Q: What does r²SCAN give for tetragonal Ti4CoSn in P4/mcc?
A: The Fermi-level density of states is 1.01 per eV per atom.

Q: What does r²SCAN give for triclinic Fe4Ni7Cu in P-1?
A: The Fermi-level density of states is 0.71 per eV per atom.

Task: estimate the r²SCAN result for rhombohedral CoNi in R-3m.
Answer: Fermi-level density of states 1.00 per eV per atom

Q: What does r²SCAN give for tetragonal TiCu2P in I41/amd?
A: The Fermi-level density of states is 0.50 per eV per atom.

Task: estimate the r²SCAN result for orthorhombic Sc5PS4 in Immm.
Answer: Fermi-level density of states 0.47 per eV per atom

Q: What does r²SCAN give for orthorhombic MnPt3Al2 in Imma?
A: The Fermi-level density of states is 0.30 per eV per atom.

Task: estimate the r²SCAN result for tetragonal LaSc5In4 in P4/mmm.
Answer: Fermi-level density of states 0.48 per eV per atom

Task: estimate the r²SCAN result for orthorhombic Ba4GeSb in Pnma.
Answer: Fermi-level density of states 0.13 per eV per atom

Task: estimate the r²SCAN result for tetragonal ZrNi15Sb4 in P4/mmm.
Answer: Fermi-level density of states 0.76 per eV per atom

Q: What does r²SCAN give for cubic Ta3Al3C in Fd-3m?
A: The Fermi-level density of states is 0.39 per eV per atom.

Q: What does r²SCAN give for La2Rh6As3 in P-62m?
A: The Fermi-level density of states is 0.62 per eV per atom.

Task: estimate the r²SCAN result for tetragonal Sr2RuRhGe2 in P-4m2.
Answer: Fermi-level density of states 0.55 per eV per atom

Q: What does r²SCAN give for tetragonal Y3Ir5B2 in P4/mbm?
A: The Fermi-level density of states is 0.23 per eV per atom.

Task: estimate the r²SCAN result for hexagonal Fe6GaGe in P-6m2.
Answer: Fermi-level density of states 0.50 per eV per atom

Q: What does r²SCAN+rVV10 give for monoclinic Ba5Hg2Sb4O2 in C2/m?
A: The Fermi-level density of states is 0.079 per eV per atom.

Q: What does r²SCAN give for tetragonal HfRhGa5 in P4/mmm?
A: The Fermi-level density of states is 0.30 per eV per atom.

Task: estimate the r²SCAN+rVV10 result for monoclinic La6Sb3P2Se in C2/m.
Answer: Fermi-level density of states 0.23 per eV per atom

Q: What does r²SCAN+rVV10 give for Cs4Ce3AgS8 in R-3m?
A: The Fermi-level density of states is 0.92 per eV per atom.

Q: What does r²SCAN give for tetragonal Pd7Ge2Bi in I4/mmm?
A: The Fermi-level density of states is 0.40 per eV per atom.

Task: estimate the r²SCAN result for Nb6MnRu in I4/mmm.
Answer: Fermi-level density of states 0.65 per eV per atom

Q: What does r²SCAN give for Cu2Au4Ge in Cmmm?
A: The Fermi-level density of states is 0.33 per eV per atom.

Q: What does r²SCAN give for Y4NiSb in P21/m?
A: The Fermi-level density of states is 0.60 per eV per atom.

Q: What does r²SCAN give for tetragonal Ni4InSn6 in I-42m?
A: The Fermi-level density of states is 0.53 per eV per atom.

Q: What does r²SCAN give for rhombohedral Fe3Pt in R-3m?
A: The Fermi-level density of states is 0.51 per eV per atom.

Q: What does r²SCAN give for tetragonal Sc4NiRu in P4/mmm?
A: The Fermi-level density of states is 0.47 per eV per atom.

Q: What does r²SCAN give for tetragonal La2Au4Sn3Ge in P-4m2?
A: The Fermi-level density of states is 0.37 per eV per atom.

Q: What does r²SCAN give for monoclinic YCuAl11 in C2/m?
A: The Fermi-level density of states is 0.43 per eV per atom.

Task: estimate the r²SCAN result for tetragonal Ba2Zn3InAl4 in P-4m2.
Answer: Fermi-level density of states 0.38 per eV per atom

Task: estimate the r²SCAN result for ZrTaNi in Fmmm.
Answer: Fermi-level density of states 0.77 per eV per atom

Q: What does r²SCAN give for orthorhombic NiRhGe in Pnma?
A: The Fermi-level density of states is 0.67 per eV per atom.

Q: What does r²SCAN give for hexagonal Lu3Mn3Ga2Si in P-62m?
A: The Fermi-level density of states is 0.42 per eV per atom.

Q: What does r²SCAN give for orthorhombic CaFe6Ge6 in Immm?
A: The Fermi-level density of states is 0.23 per eV per atom.